DFT results

When CoRh2Te2 (Ibam) is calculated with DFT (r2SCAN), the computed band gap with spin-orbit coupling is 0.00 eV.
When Ba4PdPtBr2 (P2/m) is calculated with r2SCAN+rVV10, the computed band gap with spin-orbit coupling is 0.00 eV.
We ran r2SCAN+U on Mn6TaO12 (R-3) and found that its computed band gap with spin-orbit coupling is 0.00 eV.
When Sr3Pt3Zn8 (Immm) is calculated with DFT (r2SCAN), the computed band gap with spin-orbit coupling is 0.00 eV.
We ran DFT (r2SCAN) on PtAu2Sn8 (C2/m) and found that its computed band gap with spin-orbit coupling is 0.00 eV.
When Y3ZnAl3Sn2 (P-62m) is calculated with DFT (r2SCAN), the computed band gap with spin-orbit coupling is 0.00 eV.
When W4Fe2C (Fd-3m) is calculated with DFT (r2SCAN), the computed band gap with spin-orbit coupling is 0.00 eV.
When CaIr2In5 (Immm) is calculated with DFT (r2SCAN), the computed band gap with spin-orbit coupling is 0.00 eV.
We ran DFT (r2SCAN) on Hf2CuGa3 (Cm) and found that its computed band gap with spin-orbit coupling is 0.00 eV.
When BaV8O21 (P-1) is calculated with hybrid DFT (HSE06), the computed band gap with spin-orbit coupling is 2.41 eV.
When CuTa4Se8 (P63/mmc) is calculated with DFT (r2SCAN), the computed band gap with spin-orbit coupling is 0.00 eV.
When Sc3NiPt2 (P-3m1) is calculated with DFT (r2SCAN), the computed band gap with spin-orbit coupling is 0.00 eV.
We ran DFT (r2SCAN) on NaCm(SO4)2 (P-1) and found that its computed band gap with spin-orbit coupling is 3.85 eV.
When HfTaNbIr (F-43m) is calculated with DFT (r2SCAN), the computed band gap with spin-orbit coupling is 0.00 eV.
We ran DFT (r2SCAN) on Mg4Pt3 (R-3m) and found that its computed band gap with spin-orbit coupling is 0.00 eV.
As measured, GeTe2 (phase not stated) has an optical gap of 0.84 eV (film, annealed at 80 °C, partly crystallised, Tauc plot). When GeTe2 (C2/c) is calculated with r2SCAN+rVV10, the computed band gap with spin-orbit coupling is 0.00 eV.
We ran hybrid DFT (HSE06) on NaI2 (C2/c) and found that its computed band gap with spin-orbit coupling is 0.00 eV.
When IrSnGe (F-43m) is calculated with DFT (r2SCAN), the computed band gap with spin-orbit coupling is 0.00 eV.
We ran DFT (r2SCAN) on Th4Sb3N4 (Amm2) and found that its computed band gap with spin-orbit coupling is 0.00 eV.
We ran hybrid DFT (HSE06) on a random alloy of PtSe0.229S1.771 (P-3m1) and found that its computed band gap with spin-orbit coupling is 1.14 eV and its computed least direct gap is 1.61 eV.
We ran DFT (r2SCAN) on Sc3Zr3FeSb2 (P-62m) and found that its computed band gap with spin-orbit coupling is 0.00 eV.
When a random substitutional alloy of Cu2SiSe1.875S1.125 (Cc) is calculated with hybrid DFT (HSE06), the computed band gap with spin-orbit coupling is 1.71 eV and the computed gap bowing is 0.29 eV.
When Rb17Na6InAl8F48 (Immm) is calculated with hybrid DFT (HSE06), the computed band gap with spin-orbit coupling is 5.42 eV.
When Ba4Zr2SnTeO12 (R3) is calculated with hybrid DFT (HSE06), the computed band gap with spin-orbit coupling is 3.20 eV.